Calculated properties

At the r²SCAN level, Y3AlC (space group Pm-3m) shows a G-modulus of 69.5 GPa, a Young's modulus E of 163 GPa, a Poisson's ratio σ of 0.17, a ρ of 4.35 g/cm3, a bulk modulus of 83.6 GPa and a universal anisotropy index (5G_V/GR + KV/KR − 6) of 0.02.
At the r2SCAN+rVV10 level, amorphous Si90C10 at 2.368 g/cm³ (remark: a learned potential made the glass) shows a harmonic cV at 100 K of 0.277 kJ/(kg K), a harmonic cV at 150 K of 0.447 kJ/(kg K), a harmonic cV at 200 K of 0.576 kJ/(kg K), a harmonic cV at 250 K of 0.667 kJ/(kg K), a harmonic cV at 300 K of 0.731 kJ/(kg K) and a harmonic cV at 400 K of 0.809 kJ/(kg K).
At the r²SCAN level, PdBa₂Ge (space group No. 11) shows a total magnetic moment per atom of 0.00 μ_B/atom.
According to rMS-RPBEl, La4HfZrO10 (space group Amm2) has a calculated band gap Eg of 4.22 eV.
According to r²SCAN, SrMg5Si3 (space group Cmcm) has an ε2^inter(0.5 eV) of 0.25, an ε2^inter(0.75 eV) of 0.80, an ε2^inter(1 eV) of 1.6, an ε2^inter(1.25 eV) of 5.0, an ε2^inter(1.5 eV) of 9.7 and an ε2^inter(2 eV) of 23.
According to r²SCAN, BiInCu₂ (space group No. 25) has an E_form of 0.28 eV per atom.
At the r²SCAN level, ordered ZnSe₀.₂₅S₀.₇₅ (space group No. 121) shows a cell volume per atom of 20.3 Å^3/atom.
At the HSE06 with spin–orbit coupling level, electrons in Sr2BN2F (space group Pnma) shows a thermoelectric power (TEP) at 600 K with doping of 1e+18 per cubic centimetre of -483 μV/K, a thermoelectric power (TEP) at 600 K with doping of 1e+19 per cubic centimetre of -288 μV/K and a thermoelectric power (TEP) at 600 K with doping of 1e+20 per cubic centimetre of -118 μV/K.